La2Ni4InGa [P-3m1] | r2SCAN | main component V$_{zz}$ of the EFG tensor at La -6.29 ×10²¹ V/m² | La-site field-gradient asymmetry parameter 0.00 | absolute value of eQV_zz/h at the lanthanum nucleus 31.3 MHz | highest nuclear quadrupole resonance frequency of lanthanum 6.71 MHz | main component V$_{zz}$ of the EFG tensor at In 20.0 ×10²¹ V/m² | In-site field-gradient asymmetry parameter 0.00
HfZn$_2$O$_4$ [C2/m], -0.5% biaxial strain in the (010) plane | HSE06+BSE | 589 nm refractive index with excitonic contributions included 2.048